- Ce4GePo3 in I4/mmm: r2SCAN+rVV10 volume 34 Å³/atom
- AlIr6Sc5 in Immm: r2SCAN meta-GGA interband ε2 (0.5 eV) 107, interband ε2 (0.75 eV) 103, interband ε2 (1 eV) 63, interband ε2 (1.25 eV) 43, interband ε2 (1.5 eV) 29, interband ε2 (2 eV) 15
- CuInSSe in C2/m: PET-OMAD-S (machine-learned potential) lowest optical phonon at the zone centre (negative if imaginary) 14.87 cm⁻¹
- AlFe3 in I4/mmm: r2SCAN meta-GGA states at the Fermi level 0.53 per eV per atom
- calcite CaCO3(0001) surface, terminated by a half-occupied layer of Ca over CO3, from the bulk band edges: r2SCAN meta-GGA surface ionization energy 5.8 eV
- Cu2AgPt in Fm-3m: HSE03 calculated band gap 0.0 eV
- AlCu6Si in Pmm2: r2SCAN meta-GGA states at the Fermi level 0.27 per eV per atom
- Sr2PdCu3As4 in P-4m2: r2SCAN meta-GGA electrons per atom (filled shells, As 4p) 4.1, band centre from the Fermi level (filled shells, As 4p) -3.46 eV
- Ti2CuBa3O8 in C2/m: r2SCAN+U calculated band gap 2.6 eV
- Zn2CuPd6 in Fmmm: r2SCAN meta-GGA elastic constant (C44) 93.1 GPa, elastic constant (C55) 53.1 GPa, elastic constant (C66) 92.8 GPa
- PdSr6Ba2 in Fm-3m: r2SCAN meta-GGA electrons per atom (filled shells, Ba 5p) 6.0, band centre from the Fermi level (filled shells, Ba 5p) -14.81 eV, electrons per atom (filled shells, Pd 4d) 9.7, band centre from the Fermi level (filled shells, Pd 4d) -3.05 eV
- C5H9NO3S in P1: HSE06+D3(BJ) calculated band gap 5.6 eV
- Sn4Pt2Sr3 in C2/m: r2SCAN meta-GGA volume 28 Å³/atom
- Y8SiTe4S3 in R-3m: r2SCAN+rVV10 mean interband ε2 from 800 to 2500 nm 16
- GeRuO4 in P21212: r2SCAN meta-GGA volume 10 Å³/atom
- Ag(XeF2)2(PF6) in I4/mcm: r2SCAN+rVV10 nearest neighbours (P–F) 1.62 Å, nearest neighbours (Xe–F) 2.04 Å, nearest neighbours (Ag–F) 2.29 Å
- InZn4As3 in R-3m: HSE06 hybrid DFT calculated band gap with spin-orbit coupling 0.00 eV
- Ba6Bi4O in P4/mnc: r2SCAN+rVV10 sizes of spin moments (with spin-orbit coupling, Bi) 0.15 μB
- Ni3VO8As in C2/m: r2SCAN+U net magnetic moment 0.0 μB/atom
- P4/nmm PbBrF(001) on Pm-3m BaSnO3(100): r2SCAN+rVV10 work of separation 0.468 J/m², shortest distance across 2.94 Å, interface dipole -0.947 eV
- Zr(C2O4)(OH)2 in C2/c, at a temperature of 300 K: r2SCAN meta-GGA median speed (heat carriers along the best direction) 3.1 km/s
- In3Ti3Sc in P63/m: MACE-MPA-0 (machine-learned potential) formation energy -0.2 eV/atom
- ordered Sn1.5Si1.5N4 in R-3m: GGA-PBEsol hole mass (harmonic mean over directions) 1.071 m_e, shear modulus (Hill average) 137.7 GPa, Young's modulus (Hill average) 343.3 GPa, elastic constant C11 436.4 GPa, elastic constant C12 129.8 GPa
- RhGaCoO4 in P4122: r2SCAN+U distance to the next valence band of its spin 0.01 eV